DFT results

O6 Sr2 U1 Zn1 (space group Fm-3m) by GGA-PBEsol -> unit cell volume (40 atoms) 553.3 Å³
Ca1 P1 S1 Y1 (space group P4/mmm) by r²SCAN -> unit cell volume 92.08 Å³, number of atoms in the cell 4
In5AlN3Sb3 (space group P3m1) by PET-OMAD-S (machine-learned potential) -> unit cell volume 260.9 Å³, number of formula units Z 1
As1 Ga1 In1 N1 (space group Pmc21) by PET-MAD-S 1.6 (machine-learned potential) -> unit cell volume 149.7 Å³, number of formula units Z 2
Al2 As5 Ga1 In2 (space group Cm) by MACE-MPA-0+D3(BJ) (machine-learned potential) -> unit cell volume 498.3 Å³, number of formula units Z 2, volume per atom 24.91 Å³
ordered Ba0.5Sr0.5TiO3 (space group Amm2) by GGA-PBEsol -> unit cell volume (20 atoms) 244.9 Å³
C2 Mg1 N3 Ti4 (space group Immm) by r²SCAN -> unit cell volume 197.0 Å³, number of atoms in the cell 20
Ga1 Gd3 O1 (space group P-4m2) by r²SCAN -> unit cell volume (5 atoms) 107.4 Å³, volume per atom 21.48 Å³
LiAgTe (space group F-43m) by CHGNet 0.3.0+D3(BJ) (machine-learned potential) -> unit cell volume (Z = 4) 270.3 Å³
Pt1 Ru2 W1 (space group P4/mmm) by SevenNet-0 (machine-learned potential) -> unit cell volume 59.04 Å³, number of atoms in the cell 4
Ga2 Ru1 (space group Fddd) by SCAN -> unit cell volume 331.4 Å³, number of formula units Z 8, volume per atom 13.81 Å³
Na2 O3 Zn2 (space group P43212) by r²SCAN -> unit cell volume (28 atoms) 354.8 Å³
Fe8 Ge1 Si6 Sn1 (space group R3) by PET-OMat-S (machine-learned potential) -> unit cell volume (hexagonal axes) 569.3 Å³, number of formula units Z 3
N3 Pt2 Sb1 (space group P21) by r²SCAN -> unit cell volume 178.0 Å³, number of formula units Z 2
C1 N2 Nb3 V1 (space group Immm) by vdW-DF2 -> unit cell volume 172.8 Å³, number of atoms in the cell 14
Rb7Fe2F11 (space group I4/mmm) by r2SCAN+U -> unit cell volume 763.2 Å³, number of formula units Z 2, volume per atom 19.08 Å³